Computed values

- TlTaS4 [C2/c, #15]: r²SCAN+rVV10 mean Bader basin volume V_Bader of Tl 30.1 Å^3, mean Bader basin volume V_Bader of Ta 12.5 Å^3, mean Bader basin volume V_Bader of S 27.3 Å^3